Simulation summary

- NaP (P212121), C on P's site, site 4a at 0.11 0.56 0.53: r²SCAN with HSE06 band edges transition level above valence band (+1/0) 0.45 eV, transition level below conduction band (+1/0) 1.10 eV, transition level above valence band (0/-1) 0.90 eV, transition level below conduction band (0/-1) 0.65 eV
- amorphous Al–Mg–O (28.6 at.% Al, 14.3 at.% Mg and 57.1 at.% O), N at an interstitial site, site-to-site average: r2SCAN (remark: the same calculation in HSE06 failed its lab check; a learned potential made the glass) transition level above valence band (+1/0) 1.36 eV, transition level above valence band (0/-1) 1.59 eV, transition level above valence band (-1/-2) 2.34 eV, transition level above valence band (-2/-3) 2.35 eV, transition level above valence band (+1/-1) 1.48 eV, transition level above valence band (0/-2) 1.97 eV
- ScAl₃C₃ (P6₃/mmc), vacancy on the C sublattice, Wyckoff position 4f (1/3, 2/3, 0.09): r²SCAN with HSE06 band edges (remark: further charges may be stable) transition level above valence band (+2/+1) 0.74 eV, transition level below conduction band (+2/+1) 0.01 eV, transition level above valence band (+1/0) 0.74 eV, transition level below conduction band (+1/0) 0.00 eV
- Y₃Au₃Bi₄ (I4̄3d), interstitial Au: HSE06 transition level above valence band (+1/0) 0.74 eV, transition level below conduction band (+1/0) 0.00 eV